{"formula": "tetragonal LiAgSO4", "sg": "I-4", "xc": "r2SCAN+rVV10", "ρ [g/cm3]": 4.12, "E_hull (compound itself excluded from the hull) [meV per atom]": 23, "E_coh per atom [eV per atom]": 4.27}
{"formula": "NaCl-type cesium iodide", "case": "(001) plane strained biaxially by +1.5%", "xc": "PBEsol", "ρ [g/cm3]": 3.761, "mean nearest-neighbour (NN) spacing [angstrom]": 3.810, "minimum first-shell distance around Cs [angstrom]": 3.810, "maximum distance from Cs to its first-shell neighbors [angstrom]": 3.879, "out-of-plane strain normal to (001) [%]": -0.308, "experimental value": "unstrained CsI (CsCl type, Pm-3m): density 4.51 g/cm³"}
{"formula": "hexagonal lutetium oxysulfide (Lu2O2S)", "sg": "P63/mmc", "xc": "r2SCAN", "ρ [g/cm3]": 8.93, "E_hull (compound itself excluded from the hull) [meV per atom]": -92, "E_coh per atom [eV per atom]": 6.91, "experimental value": "Lu2O2S (P-3m1): density 8.9 g/cm³"}
{"formula": "half-Heusler LiMgSb", "sg": "F-43m", "xc": "r2SCAN", "ρ [g/cm3]": 3.48, "E_hull (compound itself excluded from the hull) [meV per atom]": -85, "E_coh per atom [eV per atom]": 2.64}
{"formula": "cubic KCu3V4O12", "sg": "Im-3", "xc": "r2SCAN", "ρ [g/cm3]": 5.41, "E_hull (compound itself excluded from the hull) [meV per atom]": 75, "E_coh per atom [eV per atom]": 5.27, "DOS at EF [per eV per atom]": 0.24}
{"formula": "cubic ScAgSn", "sg": "F-43m", "xc": "r2SCAN", "ρ [g/cm3]": 6.63, "E_hull (compound itself excluded from the hull) [meV per atom]": 21, "E_coh per atom [eV per atom]": 3.86, "DOS at EF [per eV per atom]": 0.12}
{"formula": "orthorhombic Na2LiInAs2", "sg": "Ibam", "xc": "r2SCAN+rVV10", "ρ [g/cm3]": 3.91, "E_hull (compound itself excluded from the hull) [meV per atom]": -16, "E_coh per atom [eV per atom]": 2.74}
{"formula": "(PO2I2)(P2I5)", "sg": "P1", "xc": "optB86b-vdW", "ρ [g/cm3]": 3.78}